Simulation summary

crystal, symmetry, functional, result
Ti2Sb, I4/mmm, DFT-PBE, volume of the unit cell (Z = 4) 228.1 Å³
BaCa3Be2N4, Amm2, DFT-r2SCAN, unit-cell volume 322.9 Å³; number of formula units Z 2; volume per atom 16.15 Å³
Ti6Bi2P, P-62m, DFT-r2SCAN, cell volume V 163.8 Å³; number of formula units Z 1
CoPt3Si8, Pm-3m, DFT-r2SCAN, unit cell volume (Z = 1) 180.1 Å³
Sr2NiO3, Immm, r²SCAN+rVV10, unit-cell volume 167.3 Å³; number of formula units Z 2
La4TeSe3Cl4, Fmm2, r²SCAN+D3(BJ), unit cell volume (48 atoms) 1561 Å³
HfSSe, P2/m, r²SCAN+D3(BJ), cell volume V 142.3 Å³; number of formula units Z 2
NaBa2RhO6, Fm-3m, DFT-PBEsol, volume of the unit cell (Z = 4) 548.8 Å³